DFT results

B1 CdO, fluorine incorporated on the oxygen sublattice (F_O), in the growth that favours it most
functional: r2SCAN with HSE06 band edges
remark: Its formation energy is below zero at every Fermi level, so either the crystal takes up this defect in bulk, or a competing phase that would limit it isn't listed
formation energy with Fermi level at valence band top (charge +1): -1.89 eV
formation energy with Fermi level at valence band top (charge 0): -0.99 eV

non-crystalline La2O3-HfO2 (39.9 mol% La2O3, balance HfO2)
functional: r2SCAN+rVV10
remark: a learned potential made the glass
density: 7.53 g/cm³

rhombohedral La3BiSn4O14 in R-3m, 119Sn Mössbauer resonance
functional: DFT (r2SCAN)
mean isomer shift against CaSnO3 or SnO2: 0.13 mm/s

bilayer with SnS on top of PbFI
functional: HSE06 with r2SCAN's spin-orbit shift
calculated lower sheet's gap: 2.774 eV
calculated upper sheet's gap: 2.126 eV

tetragonal MgAs4(103)/tetragonal ZnGeAs2(100) stack
functional: r2SCAN+rVV10
work of separation: 0.82 J/m²
shortest distance across: 2.38 Å
interface dipole: -0.02 eV

CrFeCo6 in P-6m2
functional: DFT (r2SCAN)
calculated band gap: 0.00 eV

Ca4BiPO in I4/mmm, statistically disordered mixed crystal
functional: hybrid DFT (HSE06)
gaps to the conduction edge at other points (near k = (0, 0, 0.48)): 1.80 eV

tetragonal MgSc3Ag2 in P4/mmm
functional: DFT (r2SCAN)
density: 4.927 g/cm³
mean distance to the nearest neighbour: 2.969 Å
lattice constant a: 3.437 Å
lattice constant c: 10.70 Å
mean distance from the Ag site to its 14 nearest neighbours: 3.181 Å

monoclinic Sr2GeF8 in C2/m
functional: DFT (r2SCAN)
electrons per atom (filled shells, Ge 4s): 0.5
band centre from the valence band top (filled shells, Ge 4s): -7.25 eV
electrons per atom (filled shells, Ge 4p): 0.7
band centre from the valence band top (filled shells, Ge 4p): -4.55 eV
electrons per atom (filled shells, F 2p): 5.7
band centre from the valence band top (filled shells, F 2p): -1.90 eV

trigonal Ba3TeSe2 in P-3m1
functional: hybrid DFT (HSE06)
calculated band gap: 2.41 eV

orthorhombic La3InTe6 in Cmc21
functional: r2SCAN+rVV10
volume: 36.6 Å³ per atom

CaSi3 in I4/mmm, (001) surface, ending in half a plane of Ca over Ca
functional: DFT (r2SCAN)
surface energy: 0.89 J/m²